Calculated properties

1. Cu2Ga2Te3S [C2]: r2SCAN+rVV10 with HSE06 band edges p-type doping limit above the VBM -0.31 eV, n-type doping limit below the CBM 0.73 eV
2. M'-LuTaO4 [P2/c]: r2SCAN with HSE06 band edges (remark: only lower bounds) p-type doping limit above the VBM 1.26 eV, n-type doping limit below the CBM 0.50 eV